Zn3Al (Pm-3m) by DFT (LDA) => cell volume 56.98 Å³, number of atoms in the cell 4
Hf2Zr2O (P-3m1) by HSEsol => cell volume (Z = 1) 91.71 Å³
TaZrHfO6 (P3m1) by PET-MAD-S 1.6 (machine-learned potential) => cell volume (Z = 1) 95.78 Å³, volume per atom 10.64 Å³
Pd2Rh (P-3m1) by DFT (r2SCAN) => cell volume (3 atoms) 44.13 Å³